DFT results

## pentlandite-type Co$_8$RhS$_8$
DFT-r2SCAN results
C$_V$ at 50 K: 42 J/(mol K)
C$_V$ at 100 K: 151 J/(mol K)
C$_V$ at 200 K: 301 J/(mol K)
C$_V$ at 298 K: 359 J/(mol K)
C$_V$ at 600 K: 406 J/(mol K)
C$_V$ at 1000 K: 418 J/(mol K)